DFT results

Formula	Symmetry	System	Theory	Result
monoclinic Zr₂FeP₂	#12	-	DFT (r2SCAN)	N(EF) 0.20 per eV per atom
tetragonal Sr₂Au₄AlSn₃	#115	-	DFT (r2SCAN)	average QTAIM atomic volume of Sr 19.9 Å³; average QTAIM atomic volume of Au 29.2 Å³; average QTAIM atomic volume of Al 12.5 Å³; average QTAIM atomic volume of Sn 23.6 Å³
tetragonal zirconia	#137	substitutional palladium on the zirconium site	r2SCAN with HSE06 band edges	0–0 transition energy for electron capture starting from charge state 0 2.94 eV; Franck–Condon shift for electron capture at charge 0 1.32 eV; ⟨ħω⟩ (e⁻ capture, initial q = 0) 61 meV; lower bound to the Huang-Rhys S factor for electron capture at a centre in charge state 0 21.6; classical NMP barrier (e⁻ capture, initial charge state 0) 0.50 eV; emission maximum assuming radiative electron capture by a center of charge 0 1.62 eV
tetragonal Ba₈La	#139	-	vdW-DF3-opt2	near-Fermi-level density of states (DOS, window half-width ≈ 0.2 eV) 1.784 states/eV per atom